Computed values

Crystal	Space group	Theory	Remark	Result
BaIrZn3	#107	PET-OMAD-S (machine-learned potential)	doubtful: it relaxed to a cell whose proportions differ from the given one's by over 8%	unit cell volume (10 atoms) 204.2 Å³; volume per atom 20.42 Å³
La2AuZn	#6	GGA-PBEsol	-	unit cell volume (Z = 1) 104.3 Å³
Na2H2Cl3F	#6	PET-MAD-S 1.6+D3(BJ) (machine-learned potential)	-	cell volume V 146.0 Å³; number of atoms in the cell 8
FeB	#187	rVV10	-	unit cell volume 16.58 Å³; number of formula units Z 1